First-principles data

r²SCAN+rVV10 gives CoIrBi6 in C2/m a Co 3d PDOS per atom integrated over occupied states of 8.0, an occupied Co 3d band centre relative to E_F of -1.37 eV, an Ir 5d PDOS per atom integrated over occupied states of 8.2, an occupied Ir 5d band centre relative to E_F of -2.58 eV, a Bi 6s PDOS per atom integrated over occupied states of 1.8 and an occupied Bi 6s band centre relative to E_F of -10.81 eV.
DFT-r2SCAN predicts that tetragonal AgSc₂Si₂ in #127 has a perceptual lightness L* of 75, an a* value of 0.00, a b* of 1 and a CIELAB chroma of 1.
HSE06+BSE gives orthorhombic NbTl₃O₄ in #44 a n at 589 nm including e–h interaction of 2.547.
DFT-r2SCAN predicts that rhombohedral Ag₃Ca₄Si in #166 has a ΔE_f of -0.3 eV/atom.
MACE-MPA-0 (machine-learned potential) gives tetragonal Mg₂SrBa in #123 a lowest Γ-point phonon frequency excluding acoustic modes (imaginary reported as negative) of 41.18 1/cm.
r²SCAN+rVV10 gives triclinic NaPTeO₅ in #2 a modulus of rigidity of 31 GPa and an elastic modulus (E) of 76 GPa.
HSE06 + spin-orbit coupling predicts that monoclinic AuSbTe in #15 has a thermopower S (undoped, best-conducting direction, 300 K) of -116 μV K⁻¹, a thermopower S (undoped, best-conducting direction, 600 K) of -131 μV K⁻¹, a thermopower S (undoped, best-conducting direction, 900 K) of -124 μV K⁻¹, a Seebeck coefficient S of the undoped material at 300 K along the axis of second-highest conductivity of 208 μV K⁻¹, a Seebeck coefficient S of the undoped material at 600 K along the axis of second-highest conductivity of 76 μV K⁻¹ and a Seebeck coefficient S of the undoped material at 900 K along the axis of second-highest conductivity of 26 μV K⁻¹.
DFT-r2SCAN gives monoclinic GdCaLiS₃ in #12 a ΔE to next VB (same spin) of 0.12 eV.
HSE06 + spin-orbit coupling gives electrons in orthorhombic Bi₂Ca₂O₇ in #74 a 900 K Seebeck coefficient when doped to 1e+18 carriers per cubic centimeter of -484 μV K⁻¹, a 900 K Seebeck coefficient when doped to 1e+19 carriers per cubic centimeter of -289 μV K⁻¹ and a 900 K Seebeck coefficient when doped to 1e+20 carriers per cubic centimeter of -119 μV K⁻¹.
DFT (LDA) gives a sheet of rhombohedral nickel(II) selenide (NiSe) in #166 (2 layers thick) an electron work function of 4.7 eV.
BEEF-vdW predicts that NbCo2B4 in Immm has an average volume per atom of 9 Å^3/atom.
DFT-r2SCAN gives Ba2Zr6N9 in P-1 a ΔE_f of -1.7 eV/atom.